r²SCAN with HSE06 band edges predicts that a tantalum antisite on the tin site in thoreaulite (SnTa2O6) (under the most favorable growth conditions for the defect) (remark: further charges may be stable) has a formation energy (EF = Eg/2) of 2.92 eV. r²SCAN with HSE06 band edges predicts that hydrogen in an interstitial position in AlTaO4 [C2/m] (under the most favorable growth conditions for the defect) has a formation energy (EF = Eg/2) of 0.46 eV. r²SCAN with HSE06 band edges predicts that O vacancy in TiGeO4 [P21/c] (site 4e at 0.35 0.7 0.66, in the growth that favours it most) (remark: further charges may be stable) has a formation energy (EF = Eg/2) of -0.30 eV. r²SCAN with HSE06 band edges predicts that chlorine at the oxygen position in BaAl2(P2O7)2 [P-1] (most favourable growth environment for this defect, position 2i, (x, y, z) = (0.07, 0.68, 0.26)) has a formation energy (EF = Eg/2) of 2.34 eV. r²SCAN+rVV10 with HSE06 band edges gives a selenium antisite on the tellurium site in skippenite (Bi2TeSe2) (under the most favorable growth conditions for the defect) (remark: Its formation energy is below zero at every Fermi level, so either the crystal takes up this defect in bulk, or a competing phase that would limit it isn't listed) a formation energy (EF = Eg/2) of -0.12 eV. r²SCAN+rVV10 with HSE06 band edges gives hydrogen in an interstitial position in AsO2 [Pnma] (under the most favorable growth conditions for the defect) a formation energy (EF = Eg/2) of 1.22 eV. r²SCAN with HSE06 band edges gives interstitial fluorine in ZnPtF6 [R-3] (under the most favorable growth conditions for the defect) (remark: further charges may be stable) a formation energy (EF = Eg/2) of 2.22 eV. r²SCAN with HSE06 band edges predicts that Sn on Be's site in BeSnAsP [I212121] (in the growth that favours it most) (remark: further charges may be stable) has a formation energy (EF = Eg/2) of 1.39 eV. r²SCAN with HSE06 band edges gives an arsenic vacancy in Cd2SiAs4 [Pnma] (Wyckoff 4c, x = 0.1, y = 0.25, z = 0.96, in the chemical potential limit that most favors the defect) (remark: further charges may be stable) a formation energy (EF = Eg/2) of 2.10 eV. r²SCAN+rVV10 with HSE06 band edges predicts that Mo vacancy in WMoTe2Se2 [P-6m2] (in the growth that favours it most) has a formation energy (EF = Eg/2) of 2.53 eV. r²SCAN with HSE06 band edges gives a phosphorus vacancy in ZnGeAsP [Cc] (under the most favorable growth conditions for the defect) a formation energy (EF = Eg/2) of 1.80 eV. r²SCAN+rVV10 with HSE06 band edges predicts that scandium at the zirconium position in CdI2-type ZrSe2 (under the most favorable growth conditions for the defect) has a formation energy (EF = Eg/2) of 0.24 eV. r²SCAN+rVV10 with HSE06 band edges gives a strontium vacancy in Sr3In2P4 [Pnnm] (4g site at (0.29, 0.2, 0), under growth conditions most favorable to the defect) (remark: further charges may be stable) a formation energy (EF = Eg/2) of 1.95 eV. r²SCAN+rVV10 with HSE06 band edges gives hydrogen in an interstitial position in MgInAlTe4 [I-4] (under the most favorable growth conditions for the defect) a formation energy (EF = Eg/2) of 1.71 eV. r²SCAN with HSE06 band edges predicts that lithium at the strontium position in Sr6YAl(BO3)6 [R-3] (under the most favorable growth conditions for the defect) (remark: further charges may be stable) has a formation energy (EF = Eg/2) of 0.13 eV. r²SCAN+rVV10 with HSE06 band edges predicts that Ca vacancy in SrCaSe2 [P4/nmm] (in the growth that favours it most) has a formation energy (EF = Eg/2) of 0.96 eV. r²SCAN with HSE06 band edges predicts that nitrogen at the oxygen position in Sr7Hf(BO3)6 [R-3] (18f site at (0.04, 0.16, 0.38), most favorable growth conditions for the defect) has a formation energy (EF = Eg/2) of 1.75 eV. r²SCAN+rVV10 with HSE06 band edges gives a gallium vacancy in Ga2Te5 [I4/m] (under the most favorable growth conditions for the defect) a formation energy (EF = Eg/2) of 1.03 eV. r²SCAN+rVV10 with HSE06 band edges gives a selenium vacancy in Sb4(P2Se6)3 [P21/c] (crystallographic site 4e at (0.13, 0.15, 0.06), synthesis conditions most favoring the defect) a formation energy (EF = Eg/2) of 0.58 eV. r²SCAN with HSE06 band edges predicts that Sn on Sr's site in SrSnSi3O9 [P-6c2] (in the growth that favours it most) (remark: further charges may be stable) has a formation energy (EF = Eg/2) of 1.01 eV. r²SCAN with HSE06 band edges gives nitrogen at the oxygen position in devitrite (Na2Ca3Si6O16) (most favourable growth environment for this defect, position 2i, (x, y, z) = (0.28, 0.02, 0.54)) a formation energy (EF = Eg/2) of 1.99 eV. r²SCAN with HSE06 band edges gives carbon at the oxygen position in rhombohedral YOF (under the most favorable growth conditions for the defect) (remark: further charges may be stable) a formation energy (EF = Eg/2) of 3.91 eV. r²SCAN with HSE06 band edges gives a sulfur vacancy in Ag2CdSiS4 [Pmn21] (Wyck. 2a, frac. coords. 0 0.39 0.87, most defect-favoring growth limit) a formation energy (EF = Eg/2) of 1.78 eV. r²SCAN with HSE06 band edges gives Ga on In's site in Zn3InGaO6 [R3m] (in the growth that favours it most) a formation energy (EF = Eg/2) of 0.47 eV.